Calculated properties

formula	symmetry	measured	method	remark	ΔE<sub>f</sub> [eV atom⁻¹]
SmAgUO<sub>5</sub>	Pca2<sub>1</sub>	-	r2SCAN	-	-2.90
LuInF<sub>6</sub>	Fm-3m	-	r2SCAN	-	-3.56
ScHfAl	P63/mmc	-	r2SCAN	-	-0.30
PdSnS<sub>3</sub>	Pbam	-	r2SCAN+rVV10	-	-0.41
ordered HgTe<sub>0.8</sub>Se<sub>0.2</sub>	I-4	-	r2SCAN+rVV10	-	-0.17
SrCuO<sub>2</sub>I	Cmcm	-	r2SCAN	-	-1.63
CsLiCd2Br6	C2/c	-	r2SCAN+rVV10	-	-1.35
LaCuSi	P6<sub>3</sub>/mmc	-	r2SCAN	-	-0.67
Zn3In2Cl8	C2/m	-	r2SCAN+rVV10	-	-1.24
Cu<sub>6</sub>GeTaS<sub>8</sub>	P6<sub>3</sub>mc	-	r2SCAN	-	-0.55
ScAgSe<sub>2</sub>	P3m1	-	r2SCAN	-	-1.27
PtBr<sub>3</sub> (platinum tribromide)	C2/c	PtBr3 (R-3): formation enthalpy -129 kJ/mol, or -0.334 eV/atom	rSCAN	doubtful: it includes the strain energy of another functional's geometry	-0.47
Hg<sub>2</sub>Zn<sub>2</sub>SeTe<sub>3</sub>	P-4m2	-	PBEsol	-	-0.30
Tl<sub>3</sub>Cr<sub>2</sub>Cl<sub>9</sub>	P6<sub>3</sub>/mmc	-	r2SCAN+U+rVV10	-	-1.35
Cs<sub>2</sub>PuF<sub>6</sub>	P-3m1	-	r2SCAN+U	-	-3.55
Ba<sub>3</sub>Tb<sub>2</sub>O<sub>5</sub>Cl<sub>2</sub>	I4/mmm	-	r2SCAN	-	-3.31